Computed values

Calculations on LiEuCu2F8 (space group I422) with HSE06 yield a calculated Eg^dir of 4.16 eV.
Calculations on the (010) surface of β-ReCl4 (space group P2/c) (ending in 2 Cl over 2 Cl) with r2SCAN+rVV10 yield a surface energy γ of 0.15 J/m^2.
With r2SCAN+rVV10, we obtain for BiScSe2 (space group R-3m) a density of states at the Fermi energy of 0.15 per eV per atom.
Calculations on Co substituting for Mn in TiMnRuSn (space group F-43m) (1 in 8) with GGA-PBEsol yield a density of states N(E) averaged over approximately EF ± 0.4 eV of 0.713 states/eV per atom, a near-EF spin polarization of -61.44 %, a net magnetic moment of the simulation cell (spin only) of 5.346 Bohr magnetons and a highest spin moment of any atom of 1.633 Bohr magnetons.
With r²SCAN, we obtain for ThCr2Si2-type SrCo2Si2 (space group I4/mmm) an avg. on-site spring constant k of Sr of 99 N/m, an avg. on-site spring constant k of Co of 212 N/m and an avg. on-site spring constant k of Si of 186 N/m.
With HSE06, we obtain for Sr4Al6O12Te sodalite a high-frequency relative permittivity of 2.84, a refractive index n of 1.68, a birefringence Δn of 0.000, an optical reflectivity at photon energies below Eg of 0.065 and an optical polarizability of 37.6 Å³ per formula unit.
With r2SCAN+rVV10, we obtain for C12H24CoN18O10 (space group P-1) a number of 2p electrons per nitrogen atom in filled states of 3.5, an occupied N 2p band centre relative to the VBM of -5.23 eV, a number of 1s electrons per hydrogen atom in filled states of 0.4 and an occupied H 1s band centre relative to the VBM of -8.59 eV.
Calculations on Ga/InGaP2(001) with r2SCAN with HSE06 band edges (remark: this method failed a lab check: a barrier's change between two contacts on one III–V crystal; this method failed a lab check: a barrier's change between two nitrides or other such compounds on Si or Ge) yield an electron barrier height of 0.94 eV and a hole barrier height of 0.79 eV.